First-principles data

compound; symmetry; system; method; result
Zr5Ga3; P63/mcm, No. 193; -; r²SCAN; atomic volume 20 A^3/atom
Tl3NbO4; Imm2; at 4 GPa; HSE; calculated bandgap energy 2.8 eV
ordered Mg0.5Cd0.5Se; P3m1, No. 156; Li_Cd; r2SCAN+rVV10 with HSE06 band edges; "charge-state transition level (0/1−) referenced to the VBM 0.42 eV; charge-state transition level (0/1−) under the CBM 1.95 eV"
film of rhombohedral B6P(10-11) on B1 MgO(100); -; -; r2SCAN+rVV10; "work of interfacial separation 0.49 J m-2; shortest nearest-neighbor distance across the interface 2.66 Å; interface dipole potential step ΔV 0.27 eV"